Simulation summary

## BaYAgS3 (#63)
DFT (r2SCAN) results
maximum phonon frequency: 297 1/cm
highest zone-center longitudinal optical phonon frequency: 295 1/cm
average phonon frequency: 160 1/cm
θ_D (from mean phonon frequency): 307 K
maximum phonon gap width Δω_max: 0 1/cm
vibrational zero-point energy: 29.8 meV/atom

## SrGaAs (Pnma)
r²SCAN+rVV10 results
remark: may be too low, without LO-TO splitting
maximum phonon frequency: 215 1/cm